Calculated properties

- zincblende gallium bismuthide (space group #216): HSE06 with spin-orbit coupling SOC-induced band gap narrowing (HSE06) 0.00 eV
- K3Cu2PuCl9 (space group #12): r2SCAN+U+rVV10 orbital-resolved DOS at E_F for Cu 3d (eV⁻¹ per Cu atom) 0.37, orbital-resolved DOS at E_F for Pu 6d (eV⁻¹ per Pu atom) 0.014, orbital-resolved DOS at E_F for Pu 5f (eV⁻¹ per Pu atom) 2.90, orbital-resolved DOS at E_F for Cl 3p (eV⁻¹ per Cl atom) 0.069
- 3R-tungsten diselenide (space group #160), Br_{Se} defect, 3a site (0, 0, 0.42), most favorable growth conditions for the defect: r2SCAN+rVV10 with HSE06 band edges E_form (E_F at midgap) 1.55 eV
- C4H4CdN6S4 (space group #15): r2SCAN+rVV10 E above hull 215 meV atom⁻¹, cohesive energy of the solid 4.35 eV/atom, ρ 2.44 g/cm3
- Mn3RuS6 (space group #148): r2SCAN Ru magnetic moment -0.07 μ_B, S magnetic moment -0.08 μ_B
- Ta2WOs (space group #225): r2SCAN total magnetic moment per atom 0.0 μ_B/atom
- Mg0.938Ni0.062S (space group Fm-3m), random alloy: r2SCAN ΔH_mix 12.0 meV atom⁻¹, Ω (regular solution model) 0.408 eV per shared site, ρ 2.79 g/cm3, relative volume deviation from Vegard's law 0.2 %
- InGaZrBr6 (space group #163): r2SCAN+rVV10 CBM effective mass 3.00 m_e